Simulation summary

When C13H21BrN2O (P-1) is calculated with r2SCAN+rVV10, the main component V_zz of the EFG tensor at O is -14.7 ×10²¹ V/m², the EFG asymmetry parameter η at the O site is 0.79, the O NQCC (absolute value) is 9.10 MHz, the position of the highest-frequency peak in the oxygen NQR spectrum is 2.49 MHz, the main component V_zz of the EFG tensor at Br is -2.94 ×10²¹ V/m² and the EFG asymmetry parameter η at the Br site is 0.91.

When YCuTe2 (P2/m) is calculated with r²SCAN, the frequency of the lowest Γ-point optical mode (negative values denote imaginary frequencies) is 54.89 cm-1, the isotropic average of the lattice thermal conductivity tensor at 300 K is 2.043 W/mK and the isotopically pure lattice thermal conductivity κ_pure at 300 K, averaged over x, y and z is 2.050 W/mK.

When AuSn2Sb (R3m) is calculated with r²SCAN (remark: doubtful), the density of states N(E) averaged over approximately E_F ± 0.4 eV is 0.495 states/eV per atom.

We ran r²SCAN on Ba3Zn2Si2 (C2/m) and found that its small-sphere absorption in water over the 400–700 nm range is 18 μm²/μm³ and its small-sphere absorption in water over the 700–1350 nm range is 7.1 μm²/μm³.

When Fm-3m PaN(100) on Fm-3m Ag(111) is calculated with r2SCAN+rVV10, the work of separation is 1.93 J m⁻², the d_min (film–substrate) is 3.11 angstrom and the ΔΦ (PaN relative to Ag) is -1.72 eV.

When wattersite Hg5CrO6 is calculated with r2SCAN+U, the Hg 5d electron count per atom (filled states) is 9.9, the mean energy of the filled mercury 5d states measured from the valence band edge is -5.35 eV, the Cr 3d electron count per atom (filled states) is 3.9, the mean energy of the filled chromium 3d states measured from the valence band edge is -3.94 eV, the O 2p electron count per atom (filled states) is 4.9 and the mean energy of the filled oxygen 2p states measured from the valence band edge is -2.60 eV.

When ErV6Sn6 (P6/mmm) is calculated with r²SCAN, the single-crystal elastic constant C11 is 254 GPa, the single-crystal elastic constant C12 is 75.4 GPa, the single-crystal elastic constant C13 is 59.9 GPa, the single-crystal elastic constant C33 is 268 GPa and the single-crystal elastic constant C44 is 79.7 GPa.

We ran DFT-LDA on the (100) face of CdSn4Se5 (I4/m) (film thickness 9.3 Å) and found that its surface EA is 4.08 eV.

When the (100) face of SrLaO (C2/m) (terminated by Sr over Sr and Sr) is calculated with r2SCAN+rVV10, the workfunction is 2.76 eV.

We ran r²SCAN on Er6Ni2Sn (Immm) and found that its bare conduction-electron plasma energy E_p is 1.63 eV, its minimum unscreened ħω_p over polarizations is 1.53 eV, its lowest plasmon energy is 13.52 eV, its −ε_1/ε_2 at 633 nm is 0.12, its solar absorptance of an opaque sample is 44 % and its visible light transmission (VLT) through a 10 nm film is 28 %.

When Y6CrSb2 (P-62m) is calculated with r2SCAN+rVV10, the electronic density of states at the Fermi level N(E_F) is 0.52 per eV per atom.

When ZnSiP (C2/m) is calculated with r²SCAN, the compression modulus is 70 GPa.

When Pd9Ag2Sb (P4/mmm) is calculated with r²SCAN, the ρλ along the worst axis is 19.4 ×10⁻¹⁶ Ω m².

We ran r2SCAN+rVV10 on Pd(111) on top of Li2CO3(001) (zabuyelite structure) (remark: this method failed a lab check: a work of adhesion's change between two substrates) and found that its work of separation is 0.52 J m⁻², its work of adhesion W_ad (at most 2γ_metal) is 0.52 J m⁻² and its contact angle (CA) is 137 degrees.

We ran r²SCAN on C14 Ti2Ni3Si and found that its first-neighbor distance r(Ni–Si) is 2.34 angstrom and its first-neighbor distance r(Ti–Ni) is 2.70 angstrom.

When BaAlGe (P-6m2) is calculated with r²SCAN, the bare conduction-electron plasma energy E_p is 3.41 eV, the minimum unscreened ħω_p over polarizations is 2.44 eV, the lowest plasmon energy is 11.24 eV, the interband absorption onset energy is 0.72 eV, the solar absorptance of an opaque sample is 60 % and the visible light transmission (VLT) through a 10 nm film is 32 %.

When YRhGa (Pnma) is calculated with r²SCAN, the Y RMS displacement per axis at 0 K is 0.041 angstrom, the Rh RMS displacement per axis at 0 K is 0.040 angstrom and the Ga RMS displacement per axis at 0 K is 0.044 angstrom.

We ran r²SCAN on Ti2MnIr (P4/mmm) and found that its reflectivity for light of wavelength 450 nm is 58 %, its reflectivity for light of wavelength 550 nm is 60 %, its reflectivity for light of wavelength 633 nm is 58 % and its reflectivity for light of wavelength 650 nm is 58 %.

When Si5Sn (I-4m2) is calculated with PET-MAD-S 1.6 (machine-learned potential), the frequency of the lowest Γ-point optical mode (negative values denote imaginary frequencies) is 95.62 cm-1.

When Rh5Ir (Cmmm) is calculated with r²SCAN, the real part ε_1 of the complex permittivity for 633 nm light is -38 and the imaginary part of the relative permittivity at 633 nm is 36.

When CsCl-type PdIn is calculated with r²SCAN, the pressure dependence ∂ν_i/∂P of the highest-frequency vibration is 3.2 cm-1/GPa, the mode Grüneisen parameter γ of the highest optical phonon is 3.10, the minimum mode Grüneisen parameter for frequencies at or above 50 cm-1 is 3.1 and the bulk modulus B is 133 GPa.

When YbPt2Si (Pnma) is calculated with r²SCAN, the electronic density of states at the Fermi level N(E_F) is 1.33 per eV per atom.

We ran r2SCAN+U on Ce2TiO5 (Pnma) and found that its first-neighbor distance r(Ti–O) is 1.78 angstrom and its first-neighbor distance r(Ce–O) is 2.37 angstrom.

We ran r²SCAN on ScVAl (Imma) and found that its single-crystal elastic constant C11 is 121 GPa, its single-crystal elastic constant C12 is 56.3 GPa, its single-crystal elastic constant C13 is 71.5 GPa, its single-crystal elastic constant C22 is 178 GPa, its single-crystal elastic constant C23 is 59.5 GPa and its single-crystal elastic constant C33 is 164 GPa.